Task: estimate the r²SCAN result for Mg2WRh5B2 (P4/mbm).
Answer: energy above hull (E$_{hull}$) 34 meV/atom, cohesive energy 5.57 eV per atom, N(E$_{F}$) 0.32 per eV per atom, bare Sommerfeld coefficient 7.6 mJ/(mol K²), crystal density 9.71 g/cm3 and ΔE$_{f}$ with SOC -0.471 eV per atom

Task: estimate the PBEsol+DMFT result for CrHf$_{2}$Zn (P4/mmm, no. 123) (in the unit cell of Ti$_{2}$CrZn).
Answer: γ$_{el}$ 10.080 mJ/(mol K²)

Q: What does r²SCAN give for CoMgRhSi (F$\bar{4}$3m, no. 216)?
A: The energy above hull (E$_{hull}$) is 73 meV/atom, the cohesive energy is 4.62 eV per atom, the N(E$_{F}$) is 0.26 per eV per atom, the bare Sommerfeld coefficient is 2.48 mJ/(mol K²) and the crystal density is 7.15 g/cm3.

Task: estimate the r2SCAN+U+rVV10 result for Br$_{12}$LiMn$_{3}$Rb$_{4}$ (Im$\bar{3}$m, no. 229).
Answer: energy above hull (E$_{hull}$) 22 meV/atom, N(E$_{F}$) 0.22 per eV per atom, bare Sommerfeld coefficient 10.2 mJ/(mol K²) and crystal density 4.14 g/cm3

Q: What does r²SCAN give for antifluorite Mg$_{2}$Sn (Fm$\bar{3}$m, no. 225)?
A: The C$_{v}$(50 K) is 20.7 J/(mol K), the C$_{v}$(100 K) is 47.1 J/(mol K), the C$_{v}$(200 K) is 65.7 J/(mol K), the C$_{v}$(298 K) is 70.5 J/(mol K), the C$_{v}$(600 K) is 73.8 J/(mol K) and the C$_{v}$(1000 K) is 74.4 J/(mol K).
Measurements on Mg2Sn (Fm-3m) find a heat capacity of 72.5 J/(mol K) (300 K).

Task: estimate the PBEsol+DMFT result for CsSe$_{2}$Ti (C2/c, no. 15).
Answer: γ$_{el}$ 25.436 mJ/(mol K²)

Q: What does PBEsol+DMFT give for TaNiP (Pnma)?
A: The γ$_{el}$ is 0.882 mJ/(mol K²).

Q: What does r²SCAN give for AgMg$_{2}$Nd (Fm$\bar{3}$m, no. 225)?
A: The energy above hull (E$_{hull}$) is 123 meV/atom, the N(E$_{F}$) is 0.38 per eV per atom, the bare Sommerfeld coefficient is 3.64 mJ/(mol K²) and the crystal density is 5.50 g/cm3.